Calculated properties

| crystal | space group | measured | method | remark | E_f [eV atom⁻¹] |
|---|---|---|---|---|---|
| CuNbO3F | #2 | - | r2SCAN+U | - | -2.35 |
| BeAl3SiAs5 | #3 | - | HSE06 | - | -0.45 |
| Ta3VMoSe10 | R3m | - | r2SCAN+rVV10 | - | -0.87 |
| B2 LuIr | #221 | formation enthalpy = -171 kJ/mol (298 K, high temperature calorimetry) | r2SCAN+D3 | - | -1.02 |
| YMgNi4Sn2 | R-3m | - | r2SCAN | - | -0.32 |
| Dy3InS6 | Pnnm | - | r2SCAN | - | -2.00 |
| HfZrGe2O8 | I-4m2 | - | LDA | doubtful: it includes the strain energy of another functional's geometry | -2.98 |
| CaCd3Br8 | #166 | - | r2SCAN+rVV10 | - | -1.35 |